First-principles data

formula & symmetry & method & result \\
\hline
tetragonal Ge$_2$Mn$_2$Y & #139 & DFT-r2SCAN & S$_{vib}$(50 K) 14.5 J/(mol K); S$_{vib}$(100 K) 54.0 J/(mol K); S$_{vib}$(200 K) 120.5 J/(mol K); S$_{vib}$(298 K) 166.0 J/(mol K); S$_{vib}$(600 K) 250.5 J/(mol K); S$_{vib}$(1000 K) 313.5 J/(mol K) \\
YTiIr$_{2}$Al & I$\bar{4}$m2, No. 119 & DFT-r2SCAN & convex hull distance ΔE$_{hull}$ 25 meV/atom; cohesion energy 6.30 eV per atom; N(E$_{F}$) 0.72 per eV per atom; unrenormalised electronic heat capacity coefficient 8.50 mJ/(mol K²); mass density 9.89 g/cc; formation energy per atom including spin-orbit coupling -0.965 eV per atom \\
VSe$_{2}$ (vanadium diselenide) & Cmcm, No. 63 & PBEsol+DMFT & linear specific heat coefficient γ 17.127 mJ/(mol K²) \\
tetragonal Al$_8$Fe$_4$U & #139 & DFT-r2SCAN & S$_{vib}$(50 K) 14 J/(mol K); S$_{vib}$(100 K) 72 J/(mol K); S$_{vib}$(200 K) 208 J/(mol K); S$_{vib}$(298 K) 316 J/(mol K); S$_{vib}$(600 K) 528 J/(mol K); S$_{vib}$(1000 K) 690 J/(mol K) \\
Y$_{3}$RhPd$_{2}$Sn$_{3}$ & P$\bar{6}$2m, No. 189 & DFT-r2SCAN & convex hull distance ΔE$_{hull}$ 0.0 meV/atom; cohesion energy 4.97 eV per atom; N(E$_{F}$) 0.38 per eV per atom; unrenormalised electronic heat capacity coefficient 8.10 mJ/(mol K²); mass density 8.09 g/cc; formation energy per atom including spin-orbit coupling -0.995 eV per atom \\
Sr$_{8}$PdAu$_{2}$ & C2/m, No. 12 & DFT-r2SCAN & convex hull distance ΔE$_{hull}$ 21 meV/atom; cohesion energy 2.74 eV per atom; N(E$_{F}$) 0.65 per eV per atom; unrenormalised electronic heat capacity coefficient 16.8 mJ/(mol K²); mass density 4.29 g/cc; formation energy per atom including spin-orbit coupling -0.439 eV per atom \\
Sr2PdGa3 & Pmm2 & DFT-r2SCAN & convex hull distance ΔE$_{hull}$ 41 meV/atom; cohesion energy 3.32 eV per atom; N(E$_{F}$) 0.57 per eV per atom; unrenormalised electronic heat capacity coefficient 7.98 mJ/(mol K²); mass density 5.40 g/cc \\
FeCo$_{3}$ & I4/mmm, No. 139 & PBEsol+DMFT & linear specific heat coefficient γ 56.56 mJ/(mol K²) \\
InFeGa & Cmcm, No. 63 & PBEsol+DMFT & linear specific heat coefficient γ 10.473 mJ/(mol K²) \\
La2Ni6ZnGe & C2/m & DFT-r2SCAN & convex hull distance ΔE$_{hull}$ 74 meV/atom; cohesion energy 4.46 eV per atom; N(E$_{F}$) 0.62 per eV per atom; unrenormalised electronic heat capacity coefficient 14.5 mJ/(mol K²); mass density 7.64 g/cc \\
Co$_{2}$Ga$_{2}$Ge & P$\bar{3}$m1, No. 164 & PBEsol+DMFT & linear specific heat coefficient γ 9.725 mJ/(mol K²) \\
CaLa6Sc & P4/mmm & DFT-r2SCAN & convex hull distance ΔE$_{hull}$ 35 meV/atom; cohesion energy 3.68 eV per atom; N(E$_{F}$) 0.81 per eV per atom; unrenormalised electronic heat capacity coefficient 15.36 mJ/(mol K²); mass density 5.09 g/cc \\
Hf3In3Al2 & P-62m & DFT-r2SCAN & convex hull distance ΔE$_{hull}$ 90 meV/atom; cohesion energy 4.45 eV per atom; N(E$_{F}$) 0.45 per eV per atom; unrenormalised electronic heat capacity coefficient 8.56 mJ/(mol K²); mass density 9.47 g/cc; formation energy per atom including spin-orbit coupling -0.276 eV per atom \\
V$_{2}$CoIr$_{9}$ & P4/mmm, No. 123 & DFT-r2SCAN & convex hull distance ΔE$_{hull}$ 23 meV/atom; cohesion energy 6.86 eV per atom; N(E$_{F}$) 0.62 per eV per atom; unrenormalised electronic heat capacity coefficient 17.4 mJ/(mol K²); mass density 19.03 g/cc; formation energy per atom including spin-orbit coupling -0.344 eV per atom \\
La$_{6}$SiSb$_{2}$Te$_{3}$ & C2/m, No. 12 & r²SCAN+rVV10 & convex hull distance ΔE$_{hull}$ 7 meV/atom; cohesion energy 5.22 eV per atom; N(E$_{F}$) 0.39 per eV per atom; unrenormalised electronic heat capacity coefficient 11.0 mJ/(mol K²); mass density 6.11 g/cc; formation energy per atom including spin-orbit coupling -1.616 eV per atom \\
La$_{5}$Co$_{2}$Sb & I4/mcm, No. 140 & DFT-r2SCAN & convex hull distance ΔE$_{hull}$ 78 meV/atom; cohesion energy 4.33 eV per atom; N(E$_{F}$) 0.46 per eV per atom; unrenormalised electronic heat capacity coefficient 8.64 mJ/(mol K²); mass density 6.78 g/cc; formation energy per atom including spin-orbit coupling -0.375 eV per atom \\